1. monoclinic Bi₄Ti₃O₁₂ (Cc, no. 9): r²SCAN elastic modulus c44 36.4 GPa, elastic modulus c55 60.3 GPa, elastic modulus c66 49.3 GPa, elastic modulus c15 7.0 GPa, elastic modulus c25 6.6 GPa, elastic modulus c35 7.1 GPa
2. monoclinic Sr₂Au₂Al (C2/m, no. 12): r²SCAN elastic modulus c46 3.7 GPa
3. hexagonal AsF₅ (P6₃/mmc, no. 194): r2SCAN+rVV10 elastic modulus c11 31.4 GPa, elastic modulus c12 14.2 GPa, elastic modulus c13 3.1 GPa, elastic modulus c33 40.3 GPa, elastic modulus c44 1.9 GPa
4. monoclinic Zn₂(O₂)F₄ (C2/m, no. 12): r2SCAN+rVV10 elastic modulus c44 6.4 GPa, elastic modulus c55 6.9 GPa, elastic modulus c66 32.0 GPa, elastic modulus c15 1.1 GPa, elastic modulus c25 -1.0 GPa, elastic modulus c35 1.2 GPa
5. ScHfRu2 (P4/mmm): r²SCAN elastic modulus c11 347 GPa, elastic modulus c12 102 GPa, elastic modulus c13 97.2 GPa, elastic modulus c33 334 GPa, elastic modulus c44 69.2 GPa, elastic modulus c66 72.4 GPa
6. tetragonal CoAu₂Zn₅ (I4/mmm, no. 139): r²SCAN elastic modulus c11 203 GPa, elastic modulus c12 54.3 GPa, elastic modulus c13 116 GPa, elastic modulus c33 139 GPa, elastic modulus c44 70.2 GPa, elastic modulus c66 14.3 GPa
7. ScZrRh (Cmcm): r²SCAN elastic modulus c44 57.7 GPa, elastic modulus c55 42.9 GPa, elastic modulus c66 64.2 GPa
8. C26H32Cl2N4NiO2 (P-1): r2SCAN+rVV10 elastic modulus c11 24.6 GPa, elastic modulus c12 13.5 GPa, elastic modulus c13 9.7 GPa, elastic modulus c22 24.4 GPa, elastic modulus c23 15.5 GPa, elastic modulus c33 25.5 GPa
9. tetragonal Li₂(BF₄)F (I4₁/amd, no. 141): r²SCAN elastic modulus c11 91.8 GPa, elastic modulus c12 25.1 GPa, elastic modulus c13 36.2 GPa, elastic modulus c33 98.9 GPa, elastic modulus c44 32.3 GPa, elastic modulus c66 24.0 GPa
10. triclinic NiV₂Te₂O₁₀ (P1̄, no. 2): r2SCAN+U elastic modulus c11 141 GPa, elastic modulus c12 35.0 GPa, elastic modulus c13 21.1 GPa, elastic modulus c22 205 GPa, elastic modulus c23 31.3 GPa, elastic modulus c33 117 GPa
11. tetragonal CaPdGa₂Ge (I4mm, no. 107): r²SCAN elastic modulus c11 119 GPa, elastic modulus c12 38.1 GPa, elastic modulus c13 72.4 GPa, elastic modulus c33 145 GPa, elastic modulus c44 33.8 GPa, elastic modulus c66 38.7 GPa
12. tetragonal Pd₄S (P4̄2₁c, no. 114): r²SCAN elastic modulus c11 228 GPa, elastic modulus c12 122 GPa, elastic modulus c13 130 GPa, elastic modulus c33 197 GPa, elastic modulus c44 32.7 GPa, elastic modulus c66 43.9 GPa